monoclinic Mg4NiPtS8 [C2/m]; PBEsol+DMFT; largest lasting moment of a d shell in the paramagnet 0.162 μB; largest instantaneous moment of a d shell 1.136 μB; mass enhancement of the quasiparticles 1.109